| Crystal | Symmetry | Method | Result |
|---|---|---|---|
| NbTiMo2 | Fm-3m | PET-OMAD-S (machine-learned potential) | frequency of the lowest Γ-point optical mode (negative values denote imaginary frequencies) 151.8 cm^-1; αV/3 (300 K) 7.548 ppm/°C; Grüneisen parameter at 300 K 1.655; molar heat capacity at constant pressure and 300 K 94.60 J/(mol K); 298.15 K entropy 124.48 J/(mol K) |
| ordered Mg0.75Zn0.25S | Pmn21 | a learned potential, harmonic, at constant volume, on a structure that the potential relaxed and DFT didn't | harmonic vibrational heat capacity at T = 298 K using a machine-learning force field (MLFF) 43.8 J/(mol K) |
| ordered Sn0.5Si0.5F3 | P3 | a learned potential, harmonic, at constant volume, on a structure that the potential relaxed and DFT didn't | harmonic vibrational heat capacity at T = 298 K using a machine-learning force field (MLFF) 76.8 J/(mol K) |
| antifluorite K2Se | - | DFT-PBEsol | αV/3 (300 K) 27.41 ppm/°C; Grüneisen parameter at 300 K 1.307; molar heat capacity at constant pressure and 300 K 75.57 J/(mol K); 298.15 K entropy 133.02 J/(mol K) |